First-principles data

DFT-LDA run on TaMnAl2 (P4/mmm) finished: net magnetic moment = 0.45 μB per atom
r2SCAN+U run on triclinic Ac4Ni3FeO12 (P-1) finished: net magnetic moment = 0.40 μB per atom
r2SCAN+U run on tetragonal Ba4Fe3MoO12 (P4/mmm) finished: net magnetic moment = 0.20 μB per atom
r2SCAN+rVV10 run on CsRbTcI6 (P312) finished: net magnetic moment = 0.00 μB per atom
HSE06 hybrid DFT run on rhombohedral Y3IrO6 (R-3) finished: net magnetic moment = 0.00 μB per atom
HSE06 hybrid DFT run on rhombohedral SmZnAsO (R-3m) (remark: 4f moments left out) finished: net magnetic moment = 0.00 μB per atom
r2SCAN meta-GGA run on tetragonal Zr3Co2Zn (P4/mmm) finished: net magnetic moment = 0.00 μB per atom
r2SCANh run on hexagonal NbMn2 (P6_3/mmc) (remark: in its own antiferromagnetic order) finished: net magnetic moment = 0.00 μB per atom
r2SCAN meta-GGA run on hexagonal Pr3HfSb5 (P6_3/mcm) (remark: 4f moments left out) finished: net magnetic moment = 0.00 μB per atom
r2SCAN meta-GGA run on tetragonal LiZr3N4 (I4/mmm) finished: net magnetic moment = 0.00 μB per atom
r2SCAN+U run on hexagonal FeF3 (P6_3/mmc) finished: net magnetic moment = 0.00 μB per atom
r2SCAN meta-GGA run on monoclinic La8Cu7O19 (C2/c) finished: net magnetic moment = 0.00 μB per atom
BLYP run on tetragonal VCrRu2 (P4/mmm) finished: net magnetic moment = 0.70 μB per atom
r2SCAN+rVV10 run on trigonal BaEuCu2Sb2 (P-3m1) finished: net magnetic moment = 1.17 μB per atom
r2SCAN meta-GGA run on tetragonal MgZrN2 (I4_1/amd) finished: net magnetic moment = 0.00 μB per atom
r2SCAN+U run on tetragonal Ca3Mn2Si3O12 (I4_1/a) finished: net magnetic moment = 0.00 μB per atom
DFT (PBEsol) run on tetragonal Hf3Tc2Pd (P4/mmm) finished: net magnetic moment = 0.00 μB per atom
r2SCANh run on triclinic BiGa17O18(AsO4)6 (P1) finished: net magnetic moment = 0.00 μB per atom
DFT (PBEsol) run on cubic FeCo3Mn4 (Im-3m) finished: net magnetic moment = 1.86 μB per atom
r2SCAN meta-GGA run on Ti3N4 (Cmcm) finished: net magnetic moment = 0.00 μB per atom
DFT (PBEsol) run on cubic MgCuBe4 (F-43m) finished: net magnetic moment = 0.00 μB per atom
r2SCAN+rVV10 run on orthorhombic NaAuUSe3 (Cmcm) finished: net magnetic moment = 0.00 μB per atom
r2SCAN+U+rVV10 run on triclinic Tl3Co2Br8 (P-1) finished: net magnetic moment = 0.39 μB per atom
r2SCAN meta-GGA run on orthorhombic Ni14RhGa (Amm2) finished: net magnetic moment = 0.63 μB per atom